TiMoS3Se (P3m1) by LDA -> unit cell volume 107.2 Å³, number of formula units Z 1, volume per atom 17.87 Å³
ZrTiW₄Mo₆ (C2/m) by HSE06 -> unit cell volume 382.7 Å³, number of formula units Z 2, volume per atom 15.95 Å³
CrNi₆Al (P4/mmm) by PBEsol -> unit cell volume 85.68 Å³, number of formula units Z 1
silver (C2/m) by PBE -> unit-cell volume 35.55 Å³, number of atoms in the cell 2, volume per atom 17.77 Å³
Cr3W3Ge2 (R32) by MACE-MPA-0 (machine-learned potential) -> unit cell volume (hexagonal axes) 327.7 Å³, number of atoms in the cell 24
Sn2SSe (P4/mmm) by r2SCAN -> cell volume V 103.6 Å³, number of atoms in the cell 4
Co₂NiBe₃ (Cmcm) by r2SCAN -> volume of the conventional unit cell (24 atoms) 204.5 Å³, volume per atom 8.520 Å³
W₅Mo (P4/mmm) by LDA -> volume of the unit cell 92.28 Å³, number of atoms in the cell 6, volume per atom 15.38 Å³
Ir2BeAl (Fm-3m) by r2SCAN -> unit cell volume 195.2 Å³, number of atoms in the cell 16, volume per atom 12.20 Å³
Cs₂Li₂RhO₄ (Immm) by r2SCAN -> unit cell volume 291.7 Å³, number of atoms in the cell 18
Si₃NbC₂N₂ (R3m) by PBEsol -> volume of the unit cell (hexagonal axes, 24 atoms) 214.9 Å³
Co₂NiSi₆ (I4/mmm) by PBE -> unit cell volume 232.9 Å³, number of formula units Z 2
Mg₂Pd₂Sn (Immm) by optB88-vdW -> unit cell volume (10 atoms) 196.3 Å³
K₃Mn₂PaSe₆ (C2/m) by r2SCAN+rVV10 -> conventional cell volume 635.5 Å³, number of atoms in the cell 24
RbIF₂ (C2/m) by r2SCAN+rVV10 -> unit cell volume (8 atoms) 199.9 Å³
In7GaP8 (F-43m) by r2SCAN+rVV10 -> unit cell volume 1586 Å³, number of formula units Z 4
AgIrF₇ (Imma) by PBE -> volume of the conventional unit cell 779.8 Å³, number of formula units Z 4
BaPdS₂ (Cmcm) by r2SCAN -> cell volume V 413.2 Å³, number of atoms in the cell 16
tin diselenide (R3̄m) by rVV10 -> conventional cell volume (hexagonal axes, 9 atoms) 248.0 Å³
TaMnRh₆ (P4/mmm) by r2SCAN -> unit cell volume 113.0 Å³, number of atoms in the cell 8
MgH2P2O5 (I41) by PBE -> unit cell volume 1277 Å³, number of formula units Z 4
BaPtSi (P2₁3) by PBEsol -> unit cell volume 292.0 Å³, number of atoms in the cell 12
MoWTe₄ (Pmn2₁) by rVV10 -> unit cell volume 323.2 Å³, number of atoms in the cell 12
PbGeSiN₄ (Pm) by PET-OMAD-S+D3(BJ) (machine-learned potential) -> cell volume 176.4 Å³, number of atoms in the cell 14, volume per atom 12.60 Å³